- Sb₂Se₂Te in R3m, rhombohedral, ultrathin sheet, 3 layers: r²SCAN+D3(BJ) (remark: doubtful: it includes the strain energy of another functional's geometry) cleavage energy 0.3 J/m²
- 1T-SnSSe, ultrathin sheet, 4 layers: PBE+D3(BJ) cleavage energy 0.4 J/m²
- WMoSe₃Te in C2/m, monoclinic, ultrathin sheet, 1 layer: r²SCAN+D3(BJ) cleavage energy 0.4 J/m²
- NbSnS₄ in P2/m, monoclinic, ultrathin sheet, 2 layers: r²SCAN+D3(BJ) cleavage energy 0.4 J/m²
- 3R-tantalum disulfide in R3m, rhombohedral, ultrathin sheet, 2 layers: PBE+D3(BJ) cleavage energy 0.6 J/m²
- YCl in R-3m, sheet, 1 layer: PBE+D3(BJ) cleavage energy 0.2 J/m²
- CdTeMoO6 in P-421m, sheet, 2 layers: PBE+D3(BJ) cleavage energy 0.5 J/m²
- tetradymite-type Bi₂SeTe₂ in R3̄m, rhombohedral, ultrathin sheet, 1 layer: MACE-MPA-0+D3(BJ) (machine-learned potential) cleavage energy 0.4 J/m²